{"compound": "C₁₅H₁₄FeO₄", "space_group": "Cc", "method": "HSE06", "calculated band gap Eg [eV]": 4.3}
{"compound": "indium phosphite", "space_group": "P6₃/m", "method": "HSE06", "calculated band gap Eg [eV]": 6.6}
{"compound": "Ca₂SrF₆", "space_group": "P3̄1m", "method": "HSE06", "calculated band gap Eg [eV]": 8.8}
{"compound": "Bi₂SrTe₄", "space_group": "R3̄m", "method": "vdW-DF3-opt2", "calculated band gap Eg [eV]": 0.5}
{"compound": "bismuth monosulfide", "space_group": "Pnma", "method": "r2SCAN+rVV10", "calculated band gap Eg [eV]": 0.3}
{"compound": "Mo₅Ti", "space_group": "P1̄", "method": "HSE06", "calculated band gap Eg [eV]": 0.0}
{"compound": "Na3Er2PuS6", "space_group": "C2/m", "method": "HSE06", "remark": "4f levels left out", "calculated band gap Eg [eV]": 2.7}
{"compound": "Ga₄Hg₁₁P₄Cl₁₆", "space_group": "C2/m", "method": "HSE06", "calculated band gap Eg [eV]": 2.7}